[DFT-r2SCAN] LaOSe (space group Cmce): gap slope with pressure = 4.9 meV/GPa, computed gap slope with log volume = -0.42 eV, computed least direct gap slope with log volume = -1.22 eV, hydrostatic bulk modulus = 86.7 GPa
[r2SCAN shifted to the HSE06 gap] Na2Sc2NpS6 (space group C2/m): refractive index at 589 nm (perpendicular to the ab plane) = 2.18, refractive index at 589 nm (along a) = 2.44, refractive index at 589 nm (along b) = 2.44
[DFT-r2SCAN] BaMn2AsN2 (space group P-1): mean Bader charge (Ba) = 1.52 e, mean Bader charge (Mn) = 1.01 e, mean Bader charge (As) = -0.97 e, mean Bader charge (N) = -1.29 e
[PET-OMAD-S (machine-learned potential)] RbCsSc2S4 (space group P-6m2): energy of formation = -1.78 eV/atom
[r2SCAN+U] Rb2FeO4 (space group Pnma): distance to the next valence band of its spin = 0.00 eV
[DFT-r2SCAN] Y3Ga2Ge2 (space group C2/m): volume = 22.1 Å³/atom
[DFT-r2SCAN] PaNpO4 (space group P4/mmm): volume = 13.6 Å³/atom
[DFT-HSE06] LaRuSn3 (space group I4mm): density of states within about 0.2 eV of the Fermi level = 0.329 states/eV per atom